Calculated properties

## MnNa₄TeO₆ in C2
r2SCAN+U results
effective mass of electrons at an angle of 17° to the normal of the (100) plane: 0.44 m0
effective electron mass in the b direction: 0.45 m0
me* (17° from [001]): 0.47 m0

## C5H9N5S in P21/c
r2SCAN+rVV10 results
me* at 12° from a: 1.3 m0
effective electron mass in the b direction: 4.3 m0
electron effective mass at 12° from the normal to the ab plane: 4.7 m0

## In₂PbCaO₆ in R3
DFT-r2SCAN results
electron effective mass in the ab plane: 0.25 m0
me* along c: 0.28 m0

## NpIn₂Cl₈ in C2/m
r2SCAN+rVV10 results
me* (7° from [001]): 18 m0

## Y₃SbO₇ in P1̄
DFT-r2SCAN results
me* (11° from [001]): 0.57 m0
effective electron mass at 24° to the b* axis: 0.71 m0
effective mass of electrons at an angle of 13° to the normal of the (100) plane: 0.75 m0

## VAg₂LiO₄ in I4̄
DFT-r2SCAN results
electron effective mass in the ab plane: 0.69 m0
me* along c: 1.1 m0

## NaSeF₅ in Pnma
DFT-r2SCAN results
effective electron mass in the b direction: 6.7 m0
me* along c: 8.7 m0
electron effective mass along a: 8.8 m0

## C8H24Cl4N2Pd in P42/mnm
r2SCAN+rVV10 results
electron effective mass in the ab plane: 7.8 m0
me* along c: 3.1 m0

## NaNpO₅P in C2/c
DFT-r2SCAN results
me* (2° from [001]): 1.6 m0
effective electron mass in the b direction: 30 m0
effective mass of electrons at an angle of 2° to the normal of the (100) plane: 39 m0

## C18H9N5 in P-1
r2SCAN+rVV10 results
electron effective mass me* at 15° to [011̄]: 6.6 m0
electron effective mass me* at 13° to [111]: 18 m0
effective mass of electrons at an angle of 25° to the normal of the (100) plane: 41 m0

## C34H44 in P-1
r2SCAN+rVV10 results
me* at 5° from a: 2.5 m0
me* at 2° from b: 18 m0

## Sr₂RbAtO₆ in R3̄
DFT-r2SCAN results
electron effective mass in the ab plane: 0.86 m0
me* along c: 0.76 m0

## PaOAt₂ in R3m
r2SCAN+rVV10 results
electron effective mass in the ab plane: 0.30 m0

## AgK₄At₃ in Cmmm
r2SCAN+rVV10 results
me* along c: 0.29 m0
effective electron mass in the b direction: 0.68 m0
electron effective mass along a: 1.4 m0

## Cr₂CaSr₄O₆S₂ in P4̄m2
DFT-r2SCAN results
electron effective mass in the ab plane: 2.1 m0
me* along c: 3.9 m0

## AlSrB₃O₇ in Cmme
DFT-r2SCAN results
me* along c: 0.54 m0
electron effective mass along a: 0.82 m0
effective electron mass in the b direction: 1.3 m0

## C₉H₉N₃O₆ in P1̄
r2SCAN+rVV10 results
electron effective mass along a: 1.4 m0

## CdCuRbS₂ in Cmme
r2SCAN+rVV10 results
effective electron mass in the b direction: 0.31 m0
electron effective mass along a: 0.42 m0
me* along c: 0.65 m0

## La2CoPdO6 in P21/c
r2SCAN+U results
me* (6° from [001]): 2.5 m0
effective electron mass in the b direction: 2.8 m0
effective mass of electrons at an angle of 6° to the normal of the (100) plane: 3.4 m0

## AgMnF6 in P-1
r2SCAN+U results
me* at 42° from a: 1.9 m0
me* (44° from [001]): 2.8 m0
effective electron mass at 8° to the b* axis: 21 m0

## MnNaBr₃ in R3̄
r2SCAN+U+rVV10 results
electron effective mass in the ab plane: 4.7 m0

## PuY₂K₃S₆ in C2/m
r2SCAN+rVV10 results
effective electron mass in the b direction: 6.1 m0
me* at 12° from a: 31 m0

## ordered ZrBr₁.₅Cl₁.₅ in P6̄2m
r2SCAN+rVV10 results
electron effective mass in the ab plane: 1.8 m0
me* along c: 4.4 m0

## TiTl₂Br₂F₄ in I4/mmm
DFT-r2SCAN results
electron effective mass in the ab plane: 12 m0
me* along c: 8.1 m0

## VSO₄F₃ in Pbcn
r2SCAN+rVV10 results
me* along c: 1.5 m0
effective electron mass in the b direction: 11 m0

## TlNaO in Pmmn
r2SCAN+rVV10 results
effective electron mass in the b direction: 0.35 m0
electron effective mass along a: 0.80 m0
me* along c: 1.7 m0

## Cd(C₄H₃N₂Cl)₂(SCN)₂ in P1̄
r2SCAN+rVV10 results
me* at 14° from a: 1.4 m0
effective electron mass at 16° to the b* axis: 5.2 m0
electron effective mass at 4° from the normal to the ab plane: 46 m0

## ScKGe₂Cl₈ in P1̄
r2SCAN+rVV10 results
electron effective mass me* at 11° to [11̄1̄]: 1.3 m0
electron effective mass me* at 22° to [111]: 3.7 m0
electron effective mass me* at 10° to [011̄]: 32 m0

## MnCs₄Sb₂Br₁₂ in R3̄m
r2SCAN+U+rVV10 results
electron effective mass in the ab plane: 0.45 m0
me* along c: 0.60 m0

## Pb₃Rb₂O₆ in C2/m
DFT-r2SCAN results
me* (4° from [001]): 2.5 m0
effective electron mass in the b direction: 3.0 m0
effective mass of electrons at an angle of 4° to the normal of the (100) plane: 3.1 m0

## CsAgBr2 in P4/nmm
r2SCAN+rVV10 results
electron effective mass in the ab plane: 0.27 m0
me* along c: 0.36 m0

## Li3PrAs2 in P-3m1
DFT-r2SCAN results
electron effective mass in the ab plane: 0.27 m0
me* along c: 0.42 m0